Calculated properties

r2SCAN + spin-orbit coupling gives holes in Ba2ZrTiN4 [P4mm] (remark: The undoped crystal's own electrons and holes change the coefficient by 10 μV/K or more up to 10¹⁸ per cm³ at 900 K, and the second set's often at heavier doping and lower temperature too. Those values hang on the gap, and on giving electrons and holes the same relaxation time. r2SCAN usually makes a gap too narrow. HSE06 gives these bands a gap of 1.86 eV) a (S²σ/τ)_max at T = 300 K subject to abs(S) ≥ 100 μV/K of 19 ×10¹⁰ W/(m K² s).
HSE06+BSE gives tetragonal MgAg2Cl2I2 [I4/mmm] (at 1.5 GPa) a binding energy of the lowest Q = 0 exciton of 0.390 eV and a refractive index n at 589 nm with electron-hole interaction of 2.405.
OFR2 gives barium incorporated on the strontium sublattice (BaSr) in rhombohedral SnPt3Sr2 [R-3m] (substitution level 1/8) a substitution energy E_sub of 0.29 eV.
r2SCAN predicts that monoclinic ordered In0.125Al0.875N [Cm] (evaluated at temperature T = 600 K) has a frequency below which phonons contribute 50% of κ_L of 103 cm-1 and a frequency below which phonons contribute 90% of κ_L of 362 cm-1.
HSE06 gives half-Heusler BiNiEr [F-43m] (remark: 4f levels left out) a calculated E_g (direct) of 1.17 eV and a calculated energy gap including spin-orbit interaction of 0.23 eV.
r2SCAN predicts that orthorhombic ZrScAgS4 [Imma] has a ΔE(VB1–VB2) of 0.00 eV.
PBEsol predicts that monoclinic Au3CuPd [Cm] has a ΔH_f of -0.06 eV per atom.
r2SCAN+D3(BJ)+SOC gives rhombohedral Zn2Hg2SSe3 [R3m] (remark: doubtful: the gap is so narrow that the bands may be crossed or inverted) a calculated band-gap energy of 0.03 eV.
r2SCAN gives orthorhombic Co3Cs2S4 [Ibam] a root-mean-square displacement of cesium atoms along a at 298 K of 0.134 Å, a r.m.s. amplitude of vibration of cesium parallel to the b axis at 298 K of 0.132 Å, a root mean square atomic displacement (Cs, ∥ c, 298 K) of 0.139 Å, a root-mean-square displacement of cobalt atoms along a at 298 K of 0.103 Å, a r.m.s. amplitude of vibration of cobalt parallel to the b axis at 298 K of 0.106 Å and a root mean square atomic displacement (Co, ∥ c, 298 K) of 0.112 Å.
r2SCAN gives a (101) slab of tetragonal K2AlF5 (dipotassium pentafluoroaluminate) [P4/mmm] (half a plane of KF termination above 2 F, from the bulk band edges) a surface electron affinity χ of 0.37 eV.
r2SCAN+rVV10 gives the (211) surface of BaSiAs2 [I-42d] a specific surface energy of 0.76 J/m2.
r2SCAN predicts that CaYNiO4 [I4mm] has a Curie-Weiss temperature θ_CW of 678 K.
r2SCAN predicts that hexagonal AlV4C2P(0001) surface [P-6m2] (Al termination above V) has a work function of 4.25 eV.
r2SCAN gives Cs2Nb4O11 [Imma] an energy above the ground-state hull of 0.0 meV/atom, a cohesion energy of 6.28 eV per atom and a crystal density of 4.72 g cm⁻³. Measurements on Cs2Nb4O11 (Pnn2) find a density of 4.785 g/cm³ (single crystal).
r2SCAN predicts that trigonal Mg2YAs2 [P-3m1] has a reflectance dip wavelength of 720 nm and a dip reflectivity R_dip of 18 %.
r2SCAN+U+rVV10 predicts that monoclinic MnCaI4 [C2/m] has an energy above the ground-state hull of 16 meV/atom, a crystal density of 4.50 g cm⁻³ and a heat of formation with spin-orbit effects included of -1.314 eV per atom.
r2SCAN with HSE06 band edges predicts that tungsten incorporated on the tantalum sublattice (WTa) in rhombohedral Nb3TaLi4O12 [R3] (remark: further charges may be stable) has a (+/0) donor level above the valence band of 4.20 eV and a donor ionization energy (+/0) of 0.83 eV.
r2SCAN gives tetragonal RuMnCaGe2 [I-4m2] a calcium site moment of -0.05 Bohr magnetons, a manganese site moment of 3.37 Bohr magnetons, a ruthenium site moment of -0.08 Bohr magnetons and a germanium site moment of -0.08 Bohr magnetons.
r2SCAN gives Mn2Fe(CN)6 [P-31m] (at 300 K) a median relaxation time of heat-carrying phonons of 7.4 ps.
r2SCAN predicts that Au2Ga3 [P63/mmc] has a bulk modulus K of 97 GPa.
r2SCAN gives cubic Pa3CeK4O12 [Im-3m] an average Bader volume of K of 19.0 Å³, an average Bader volume of Ce of 15.7 Å³, an average Bader volume of Pa of 15.5 Å³ and an average Bader volume of O of 16.1 Å³.
r2SCAN predicts that hexagonal Be3Pd2Si [P63/mmc] has a crystal density of 6.88 g cm⁻³, an E_compound − E_competing phases of 56 meV/atom, a cohesion energy of 4.42 eV per atom and a DOS at E_F of 0.17 per eV per atom.
r2SCAN gives triclinic BaCdP2O7 (barium cadmium diphosphate) [P-1] a specific heat capacity at constant volume c_V (T = 298 K) of 0.441 J/(g K).
PBEsol predicts that zinc-blende magnesium selenide has a Tr(κ_L)/3 at 300 K of 18.30 W/(m K) and a direction-averaged lattice contribution to the thermal conductivity at 300 K with every element isotopically pure of 19.56 W/(m K).
HSE06 predicts that tetragonal Ga4Na [I4/mmm] has a ΔH_f of -0.15 eV per atom.
r2SCAN+rVV10 predicts that triclinic C13H10N2O3 [P-1] has a mean atoms-in-molecules (AIM) charge on C of 0.14 e, a mean atoms-in-molecules (AIM) charge on H of 0.13 e, a mean atoms-in-molecules (AIM) charge on O of -0.74 e and a mean atoms-in-molecules (AIM) charge on N of -0.48 e.
PBEsol+U predicts that trigonal ordered MgS0.25Te0.75 [P3m1] has a m_h* (harmonic average over directions) of 0.508 mₑ.
r2SCAN predicts that trigonal Sn6InBa2 [P-3m1] (remark: metallic, and in good metals electrons carry most of the heat) has a B/G of 2.32, a longitudinal elastic wave velocity (v_l) of 3.08 km s⁻¹, a sound velocity v_T (shear mode) of 1.61 km s⁻¹, a mean sound velocity v_m of 1.80 km s⁻¹, a Debye temperature of 171 K and a glass limit of κ_lat of 0.35 W/(m K).
r2SCAN predicts that hexagonal InTi5 [P-62m] has a L* value of 79, an a* coordinate in CIELAB color space of -1, a b* of 2 and a chroma in the CIE L*a*b* colour space of 2.
r2SCAN+rVV10 shifted to the HSE06 gap predicts that rhombohedral NpY3Li3Te8 [R-3m] has a n(E ⊥ c) at 589 nm of 3.29 and a refractive index n_c at 589 nm of 2.96.
r2SCAN gives monoclinic NpMg2Li3S6 [C2/m] an a-axis hole mass m_h,a of 2.9 mₑ, a b-axis hole mass m_h,b of 17 mₑ and a m_h* (⊥ ab plane) of 25 mₑ.
r2SCAN gives cubic GaLi3 [Fm-3m] a crystal density of 2.396 g cm⁻³.